Simulation summary

MACE-MPA-0 (machine-learned potential) predicts that Cu2NaSe4V in P-42m has a unit cell volume of 227.2 Å³ and a number of atoms in the cell of 8.

PBE+D3(BJ) predicts that rhombohedral Sb2Se3 in R-3m has a unit cell volume (hexagonal axes) of 393.4 Å³ and a number of formula units Z of 3.

HSE06 hybrid DFT gives CrF6PdRb in F-43m a unit cell volume of 553.3 Å³ and a number of formula units Z of 4.

DFT (PBEsol) predicts that In2STe in Ima2 has a unit cell volume of 443.5 Å³, a number of atoms in the cell of 16 and a volume per atom of 27.72 Å³.

r²SCAN+rVV10 gives NaPd2AlO6 in P-31m a unit cell volume (Z = 1) of 128.7 Å³.

r²SCAN+D3(BJ) gives C6H8N3S5Re in P-1 a unit cell volume of 637.1 Å³, a number of atoms in the cell of 46 and a volume per atom of 13.85 Å³.

r²SCAN+rVV10 predicts that C2H14F4O5SZr in P-1 has a unit cell volume (Z = 2) of 493.0 Å³.

DFT-LDA predicts that CSi in P3m1 (remark: doubtful: it relaxed to a cell whose proportions differ from the given one's by over 8%) has a unit cell volume of 61.86 Å³ and a number of formula units Z of 3.

r2SCAN meta-GGA gives CuZr2N2S2 in R3m a unit cell volume (hexagonal axes) of 326.8 Å³ and a number of atoms in the cell of 21.

DFT-LDA gives simple cubic Sb a unit cell volume (1 atom) of 28.11 Å³ and a volume per atom of 28.11 Å³.

r2SCAN meta-GGA predicts that AuMnSn in F-43m has a unit cell volume (Z = 4) of 255.2 Å³.

r2SCAN meta-GGA gives LiN2 in P63/mmc a unit cell volume of 57.96 Å³ and a number of formula units Z of 2.